According to r2SCAN meta-GGA, AgS4Sc5Se4 (Imm2, no. 44) has a volume of the unit cell of 660.7 Å³, a number of atoms in the cell of 28 and a volume per atom of 23.60 Å³. According to r2SCAN+rVV10, BeCl3Rb (Cmc21, no. 36) has a volume of the unit cell of 502.8 Å³ and a number of atoms in the cell of 20. According to rSCAN, Ge2V2Y (I4/mmm, no. 139) has a volume of the unit cell of 172.8 Å³ and a number of atoms in the cell of 10. At the DFT (PBEsol) level, Co3Ge3Si (Cm, no. 8) shows a volume of the unit cell (14 atoms) of 186.0 Å³. According to DFT (PBE), Bi2GeSe2Te2 (I-4m2, no. 119) has a volume of the unit cell of 427.8 Å³, a number of formula units Z of 2 and a volume per atom of 30.56 Å³. According to DFT-LDA, luzonite-type As4GaIn3 (P-43m, no. 215) has a volume of the unit cell of 209.9 Å³ and a number of formula units Z of 1. At the rVV10 level, AlBNP (P-6m2, no. 187) shows a volume of the unit cell of 64.64 Å³ and a number of formula units Z of 1. According to r2SCAN+rVV10, Ca2Cl3F (P42/mcm, no. 132) has a volume of the unit cell of 262.0 Å³, a number of atoms in the cell of 12 and a volume per atom of 21.83 Å³. At the r2SCANh level, GeK2O4Zn (I-4, no. 82) shows a volume of the unit cell (16 atoms) of 240.8 Å³. At the r2SCAN meta-GGA level, Ag2CdS4Sn (I-42m, no. 121) shows a volume of the unit cell (16 atoms) of 393.0 Å³. At the DFT (PBEsol) level, PtRhRu2 (P3m1, no. 156) shows a volume of the unit cell of 110.9 Å³ and a number of atoms in the cell of 8. At the WC level, Al2S2Se (I41md, no. 109) shows a volume of the unit cell of 482.7 Å³, a number of formula units Z of 4 and a volume per atom of 24.13 Å³. According to r2SCAN meta-GGA, CeMgRh (P-62m, no. 189) has a volume of the unit cell of 195.2 Å³ and a number of formula units Z of 3. According to r2SCAN meta-GGA, Sc2Fe3Ga4 (Fmmm) has a volume of the unit cell (36 atoms) of 552.6 Å³. At the r2SCANh level, O32Si7TiZn16 (I-4, no. 82) shows a volume of the unit cell (112 atoms) of 1276 Å³. According to HSE06 hybrid DFT, CdCuLa2 (P4/mmm, no. 123) has a volume of the unit cell of 110.6 Å³ and a number of atoms in the cell of 4. According to r2SCAN meta-GGA, C3OTi4 (R-3m, no. 166) has a volume of the unit cell (hexagonal axes) of 242.6 Å³ and a number of atoms in the cell of 24. At the r2SCAN+D3(BJ) level, Al5As2P3 (Imm2, no. 44) shows a volume of the unit cell of 422.4 Å³ and a number of formula units Z of 2. According to MACE-MPA-0 (machine-learned potential), Pt3Ti2Zn (C2/m, no. 12) has a volume of the unit cell (Z = 4) of 366.0 Å³. According to r2SCAN meta-GGA, TiFe2Al (Fm-3m) has a volume of the unit cell (16 atoms) of 194.2 Å³. According to DFT (PBE), Ba3CdTe4 (I-43m, no. 217) has a volume of the unit cell of 591.4 Å³ and a number of atoms in the cell of 16. At the DFT (PBEsol) level, USbTe (P4/nmm) shows a volume of the unit cell (6 atoms) of 159.3 Å³. According to DFT (PBE), GdGeKSe4 (P21, no. 4) has a volume of the unit cell of 430.8 Å³, a number of formula units Z of 2 and a volume per atom of 30.77 Å³. According to r2SCAN meta-GGA, Fe2Ni (Cmcm) has a volume of the unit cell (Z = 4) of 139.0 Å³.